| formula | symmetry | system | method | remark | result | measured |
|---|---|---|---|---|---|---|
| Na2Sc2VO6 | C2/m | - | r²SCAN+U | - | magnetic moment per atom 0.09 μB per atom | - |
| FeCoNi3 | Cmcm | (110)-oriented surface, 13.8 Å film | PBEsol | - | mean nearest-neighbor separation 2.415 Å; slab thickness d between the centres of the outermost atoms 13.22 Å; min. internuclear distance 2.345 Å | - |
| Zr4In | Imma | - | r2SCAN | - | 4d orbital population per Zr atom (occupied states) 3.1; occupied Zr 4d band centre relative to E_F -1.31 eV; 5s orbital population per In atom (occupied states) 1.1; occupied In 5s band centre relative to E_F -6.05 eV; 5p orbital population per In atom (occupied states) 2.4; occupied In 5p band centre relative to E_F -2.20 eV | - |
| Ba4N2HBr | R-3m | -0.75% biaxial strain in the (0001) plane | PBEsol | - | lowest optical-branch frequency at the BZ center (negative for an imaginary mode) 22.62 1/cm | - |
| CsRbAgBi | P21/m | - | r²SCAN shifted to the HSE06 gap + spin-orbit coupling | - | long-wavelength index of refraction 2.79; ε_∞ 7.80; RI at 589 nm 3.90; birefringence in the long-wavelength limit 0.462; double refraction for 589 nm light 1.468; optical absorption edge at 1 μm⁻¹ (direct transitions only) 1.47 eV | - |
| Pb2InTe2Br | Cmcm | - | r²SCAN+rVV10 | - | exfoliation energy (E_exf) 26.7 meV Å⁻² | - |
| LuCu2 | Imma | - | r2SCAN | - | density of states at the Fermi energy 0.51 per eV per atom | - |
| Ti4CoGa3 | P4/mmm | - | r²SCAN + spin-orbit coupling | - | orbital magnetic moment of cobalt with spins along c 0.041 μ_B; Co orbital moment for magnetization along the a axis 0.038 μ_B | - |
| InGaTeS | Cm | Cm order with 50% unlike pairs | TASK | doubtful | hole effective mass m_h* harmonically averaged over directions 0.345 m₀ | - |
| Pd(001) on Al2O3(100) (β-gallia structure) | - | - | r²SCAN+rVV10 | this method failed a lab check: a work of adhesion's change between two substrates | W_sep 0.86 J/m2; work of adhesion (capped at twice the metal surface energy) 0.86 J/m2; equilibrium contact angle 126 deg | Pd on Al2O3 (α): work of adhesion = 1 J/m² ((0001) face, liquid metal, in He, sessile drop contact angle) |
| Ca5TeSe4 | Immm | at 1.5 GPa | PBEsol | - | cell volume per atom 25.7 Å³ per atom | - |
| BaSrLaBiO6 | P-1 | - | r2SCAN | - | 6s orbital population per Bi atom (occupied states) 1.0; occupied Bi 6s band centre relative to the VBM -7.84 eV; 6p orbital population per Bi atom (occupied states) 1.1; occupied Bi 6p band centre relative to the VBM -3.25 eV; 2p orbital population per O atom (occupied states) 5.0; occupied O 2p band centre relative to the VBM -1.22 eV | - |
| Mn2Fe | C2/c | - | r2SCAN | - | Mn–Mn nearest-neighbor distance 2.58 Å; Mn–Fe nearest-neighbor distance 2.59 Å | - |
| La3NiAlS7 | P63 | (10-10)-oriented surface, top layer half a plane of Ni, then S | r2SCAN | - | E_surf 0.72 J/m2 | - |
| TiFeNiSn | F-43m | - | r2SCAN | - | plasma frequency 3.26 eV; v_F,rms 3.27 ×10⁵ m/s; bulk resistivity × electron mean free path 15.4 ×10⁻¹⁶ Ω m² | - |
| IrPdAl2 | P4/mmm | - | r2SCAN | - | N(E_F) with SOC 0.21 per eV per atom | - |